Calculated properties

rhombohedral CdHfN₂ (space group R3̄m, no. 166), lattice fixed to that of ZnHfN₂ / HSE06 / theoretical smallest direct gap 2.868 eV
V5S8 (space group C2/m), Hf substituting for V (site 1 of 3), 1 in 10 / r²SCAN0 / theoretical widest gap near the Fermi level 0.828 eV / theoretical gap between filled and empty levels 0.828 eV / net spin moment of the cell 17 μB / largest spin moment on one atom 2.106 μB
Fr2NaInSb2 (space group Ibam) / r²SCAN+rVV10 / formation energy -0.6 eV/atom
orthorhombic YbFeB₄ (space group Pbam, no. 55) / r²SCAN / states at the Fermi level per eV per atom of its element (Yb 5d) 0.098 / states at the Fermi level per eV per atom of its element (Yb 4f) 1.11 / states at the Fermi level per eV per atom of its element (Fe 3d) 0.48 / states at the Fermi level per eV per atom of its element (B 2p) 0.069
rhombohedral K₄PbF₆ (space group R3̄c, no. 167) / r²SCAN / nearest neighbours (Pb–F) 2.41 Å / nearest neighbours (K–F) 2.64 Å
C13H12N4O7 (space group P-1) / HSE06 / theoretical band gap 2.9 eV
triclinic Cu₅Cr₂O₁₀ (space group P1̄, no. 2) / r²SCAN+U / field gradient Vzz (Cr) -7.27 ×10²¹ V/m² / field gradient's asymmetry (Cr) 0.50 / quadrupole coupling size (Cr) 26.4 MHz / highest NQR line (Cr) 13.7 MHz
metanatrolite (Na2Al2Si3O10) (space group C2) / r²SCAN / static dielectric constant 8
triclinic YFeW₂O₈ (space group P1̄, no. 2) / HSE06 / sizes of the largest moments within atomic spheres (Fe) 3.35 μB / sizes of the largest moments within atomic spheres (W) 0.37 μB
tetragonal ordered Ga₀.₈Al₀.₂N (space group P4̄m2, no. 115) / r²SCAN+rVV10 / volume 11 Å³/atom
monoclinic NaAgMnTe₃ (space group P2₁/m, no. 11) / r²SCAN+rVV10 / electrons per atom (filled shells, Ag 4d) 9.9 / band centre from the Fermi level (filled shells, Ag 4d) -4.56 eV / electrons per atom (filled shells, Mn 3d) 5.5 / band centre from the Fermi level (filled shells, Mn 3d) -3.42 eV / electrons per atom (filled shells, Te 5s) 1.9 / band centre from the Fermi level (filled shells, Te 5s) -11.18 eV
Y2Pt3GaSn4 (space group P-4m2) / r²SCAN / states at the Fermi level 0.24 per eV per atom
tetragonal HfNbGe (space group I4/mmm, no. 139) / r²SCAN / bulk modulus 157 GPa
tetragonal BeCu₂SiS₄ (space group I4̄2m, no. 121) / r²SCAN / lattice constant a 5.006 Å / lattice constant c 10.60 Å
tetragonal Fe₃Ni₁₂Si (space group P4/mmm, no. 123) / r²SCAN / resistivity times mean free path along worst axis 15.6 ×10⁻¹⁶ Ω m² / spin polarisation of current 66 %
cubic TiCo₂As (space group Fm3̄m, no. 225) / r²SCAN / formation energy -0.3 eV/atom